Simulation summary

We ran r2SCAN on RaGdB12 (P4/mmm) and found that its unit-cell volume is 148.7 Å³ and its number of formula units Z is 1.
When Mg2Ti6Zn (Fmmm) is calculated with r2SCAN+rVV10, the volume of the conventional unit cell is 635.8 Å³ and the number of formula units Z is 4.
We ran r2SCAN-L on L10 IrV and found that its unit cell volume is 27.73 Å³, its number of atoms in the cell is 2 and its volume per atom is 13.87 Å³.
When Au4W (R-3m, rhombohedral) is calculated with PBEsol, the volume of the conventional unit cell (hexagonal axes) is 249.7 Å³ and the number of formula units Z is 3.
When SnGa5Ti4 (P4/m, tetragonal) is calculated with r2SCAN, the cell volume V is 162.2 Å³ and the number of formula units Z is 1.
When CuAg4Ir3 (P2/m, monoclinic) is calculated with PBEsol, the conventional cell volume (Z = 1) is 120.4 Å³.
We ran r2SCAN on ZnMgSe2 (P-4m2, tetragonal) and found that its cell volume V is 97.69 Å³ and its number of formula units Z is 1.
We ran PET-MAD-S 1.6 (machine-learned potential) on CuRh2Mo (I4/mmm, tetragonal) and found that its cell volume V is 109.2 Å³ and its number of formula units Z is 2.